{"formula": "Ni₀.₅Co₁.₅GeO₄", "sg": "Fd3̄m, #227", "case": "configurationally random alloy", "xc": "r²SCAN+U", "mean magnitude of ms(Co) inside atomic spheres [μB]": 2.61, "mean magnitude of ms(Ni) inside atomic spheres [μB]": 1.70, "mean magnitude of ms(O) inside atomic spheres [μB]": 0.11}
{"formula": "Co₀.₂₅Cr₀.₇₅Si", "sg": "P2₁3, #198", "case": "configurationally random alloy", "xc": "r²SCAN", "mean magnitude of ms(Cr) inside atomic spheres [μB]": 1.28, "mean magnitude of ms(Co) inside atomic spheres [μB]": 0.37}
{"formula": "Y₀.₆₂₅Gd₀.₃₇₅TiO₃", "sg": "Pnma, #62", "case": "configurationally random alloy", "xc": "r²SCAN+U", "mean magnitude of ms(Gd) inside atomic spheres [μB]": 6.82, "mean magnitude of ms(Ti) inside atomic spheres [μB]": 0.68}
{"formula": "Ag₂Zn₀.₇₅Fe₀.₂₅SiS₄", "sg": "Pc, #7", "case": "configurationally random alloy", "xc": "r²SCAN", "mean magnitude of ms(Fe) inside atomic spheres [μB]": 3.26}